{"compound": "Ba2(CN2)Cl2", "space_group": "C2/m", "system": "at 300 K", "method": "r²SCAN+rVV10", "CV [MJ/(m³ K)]": 1.39}
{"compound": "MgUB2O7", "space_group": "Pbcm", "system": "at 600 K", "method": "DFT (r2SCAN)", "CV [MJ/(m³ K)]": 2.73}
{"compound": "TiGeO4", "space_group": "P21/c", "system": "at 300 K", "method": "DFT (r2SCAN)", "CV [MJ/(m³ K)]": 3.01, "third- to second-order force ratio F3/F2 in percent at classical thermal displacements": 13}
{"compound": "CuF3", "space_group": "Im-3", "system": "at 600 K", "method": "DFT (r2SCAN)", "CV [MJ/(m³ K)]": 3.36, "third- to second-order force ratio F3/F2 in percent at classical thermal displacements": 27}